Calculated properties

With vdW-DF3-opt2, we obtain for Sr2CaAu3Si6 [C2/m] a unit-cell volume (24 atoms) of 506.6 Å³ and a volume per atom of 21.11 Å³.
Calculations on KLiZrF$_6$ [Immm, orthorhombic] with r2SCAN meta-GGA yield a unit-cell volume of 520.2 Å³ and a number of formula units Z of 4.
Calculations on Sc$_2$Ti$_6$C$_7$ [C2/m, monoclinic] with revTPSS yield a unit-cell volume of 339.9 Å³ and a number of formula units Z of 2.
With r2SCAN meta-GGA, we obtain for MgSiO3 [R3c] a unit-cell volume (hexagonal axes, Z = 6) of 250.9 Å³.
Calculations on HfWC [P3m1, trigonal] with DFT (PBE) yield a unit-cell volume (Z = 1) of 42.44 Å³ and a volume per atom of 14.15 Å³.
With PBE+D3(BJ), we obtain for WPBr [P-6m2] a unit-cell volume of 106.6 Å³ and a number of atoms in the cell of 6.
Calculations on O3-NaCrO$_2$ [R$\bar{3}$m, rhombohedral] with MACE-MPA-0 (machine-learned potential) (remark: not the ground state) yield a unit-cell volume (hexagonal axes, Z = 3) of 130.6 Å³.
Calculations on CaSO4 [I41/amd] with r2SCAN meta-GGA yield a unit-cell volume of 296.9 Å³ and a number of atoms in the cell of 24.
Calculations on C15 LaCo2 [Fd-3m] with rVV10 yield a unit-cell volume of 401.8 Å³, a number of atoms in the cell of 24 and a volume per atom of 16.74 Å³.
With SevenNet-l3i5 (machine-learned potential), we obtain for CoNiSi$_4$ [R$\bar{3}$m, rhombohedral] a unit-cell volume (hexagonal axes, Z = 3) of 233.7 Å³.
With r2SCAN+D3(BJ), we obtain for Cs$_2$RbKCl$_2$F$_2$ [P2/m, monoclinic] a unit-cell volume of 255.5 Å³ and a number of formula units Z of 1.
Calculations on HoAu$_3$ [Pmmn, orthorhombic] with DFT-LDA yield a unit-cell volume (8 atoms) of 146.4 Å³.
Calculations on SrZrO$_3$ [Cmcm, orthorhombic] with DFT (PBEsol) yield a unit-cell volume of 550.2 Å³ and a number of atoms in the cell of 40.
Calculations on Sc$_2$HfWReOs$_3$ [R3m, rhombohedral] with r2SCAN meta-GGA yield a unit-cell volume (hexagonal axes) of 389.0 Å³ and a number of formula units Z of 3.
Calculations on Ac$_2$HfN$_2$Se$_2$ [I4/mmm, tetragonal] with DFT (PBEsol) yield a unit-cell volume (14 atoms) of 289.9 Å³.
Calculations on AlBP$_2$ [P$\bar{4}$m2, tetragonal] with DFT (PBE) yield a unit-cell volume of 64.11 Å³ and a number of atoms in the cell of 4.
With MACE-MPA-0 (machine-learned potential), we obtain for Ni2Ag3 [R-3m] a unit-cell volume (hexagonal axes, Z = 3) of 228.9 Å³ and a volume per atom of 15.26 Å³.
With r2SCAN+D4, we obtain for PbBi$_3$ [R$\bar{3}$m, rhombohedral] a unit-cell volume (hexagonal axes, 60 atoms) of 2089 Å³ and a volume per atom of 34.81 Å³.
Calculations on ordered Hg$_{0.5}$Zn$_{0.5}$S [P3m1, trigonal] with DFT-LDA yield a unit-cell volume (4 atoms) of 86.13 Å³ and a volume per atom of 21.53 Å³.
With DFT (PBE), we obtain for B1 LuN a unit-cell volume of 108.0 Å³ and a number of atoms in the cell of 8.
With vdW-DF-C09, we obtain for KAg$_2$SbS$_4$ [I$\bar{4}$2m, tetragonal] (remark: doubtful: it relaxed to a cell whose proportions differ from the given one's by over 8%) a unit-cell volume (Z = 2) of 393.3 Å³.
Calculations on CaCu$_2$Ga$_3$ [P6/mmm, hexagonal] with r2SCAN meta-GGA yield a unit-cell volume (Z = 1) of 99.29 Å³.
With SevenNet-l3i5 (machine-learned potential), we obtain for Ni$_3$Fe [Pmmn, orthorhombic] a unit-cell volume (8 atoms) of 87.29 Å³.
With DFT (PBEsol), we obtain for Co3Al5 [Cmmm] a unit-cell volume (Z = 2) of 194.9 Å³ and a volume per atom of 12.18 Å³.